First-principles data

r2SCAN+rVV10 gives amorphous silicon-boron-nitrogen (22 at.% Si, 42 at.% B and 36 at.% N, 2.821 g/cc) (remark: a learned potential made the glass) a vibrational entropy at 300 K of 1.105 k_B per atom and a zero-point energy of 121 meV/atom.

r2SCAN+rVV10 predicts that a-Al₀.₃₄Sn₀.₃₂In₀.₂Ga₀.₁₄Ox (remark: a learned potential made the glass) has a vibrational entropy at 300 K of 2.15 k_B per atom and a zero-point energy of 74.8 meV/atom.

r2SCAN+rVV10 predicts that a-TiBiOx (Ti:Bi = 80:20) (remark: a learned potential made the glass) has a vibrational entropy at 300 K of 2.31 k_B per atom and a zero-point energy of 70.0 meV/atom.

r2SCAN+rVV10 predicts that a-Si₀.₆₈Mg₀.₃₂Ox (remark: a learned potential made the glass) has a vibrational entropy at 300 K of 1.78 k_B per atom and a zero-point energy of 96.6 meV/atom.

r²SCAN gives Ni–W–B–P metallic glass (42 at.% Ni, 35 at.% W, 15 at.% B and 8 at.% P) (remark: a learned potential made the glass) a vibrational entropy at 300 K of 3.48 k_B per atom and a zero-point energy of 43.8 meV/atom.